ordered Cd$_{0.5}$Zn$_{0.5}$SiP$_{2}$ [I-4, #82], electron transport by r²SCAN + SOC -> peak τ-scaled power factor σS²/τ at 300 K under the constraint abs(S) ≥ 100 μV K⁻¹ 11 ×10¹⁰ W/(m K² s)
γ-barium pentafluoroaluminate [P2$_{1}$, #4], electron transport by HSE06 + SOC -> maximum PF/τ at 600 K 8.1 ×10¹⁰ W/(m K² s), maximum PF/τ at 900 K 14 ×10¹⁰ W/(m K² s)